Computed values

formula & functional & remark & result \\
\hline
Ba0.5Ca0.5HfO3/Ca0.5Pb0.5HfO3 on Ba0.5Ca0.5HfO3(001) & a dielectric-dependent hybrid+SOC & this method failed a lab check: barrier for electrons & conduction band offset ΔE$_{c}$ (positive if lower in the first layer) -0.234 eV \\
GaSb/In0.5625Ga0.4375As0.625Sb0.375 on GaSb(110) & HSE06+SOC & - & conduction band offset ΔE$_{c}$ (positive if lower in the first layer) -0.715 eV; valence band offset ΔE$_{v}$ (positive if lower in the second layer) 0.288 eV; theoretical band gap E$_{g}$ of the first layer 0.593 eV; theoretical band gap E$_{g}$ of the second layer 0.166 eV \\
Si–Si$_{0.65625}$Ge$_{0.28125}$Sn$_{0.0625}$ heterointerface, pseudomorphic on Si$_{0.75}$Ge$_{0.25}$(110) & HSE06+SOC & - & conduction band offset ΔE$_{c}$ (positive if lower in the first layer) 0.092 eV; valence band offset ΔE$_{v}$ (positive if lower in the second layer) -0.402 eV; theoretical band gap E$_{g}$ of the first layer 1.052 eV; theoretical band gap E$_{g}$ of the second layer 0.742 eV \\
InP–In$_{x}$Al$_{1-x}$P (x = 0.625) heterointerface, pseudomorphic on InP(001) & HSE06+SOC & - & conduction band offset ΔE$_{c}$ (positive if lower in the first layer) 0.501 eV; valence band offset ΔE$_{v}$ (positive if lower in the second layer) 0.051 eV; theoretical band gap E$_{g}$ of the first layer 1.384 eV; theoretical band gap E$_{g}$ of the second layer 1.937 eV \\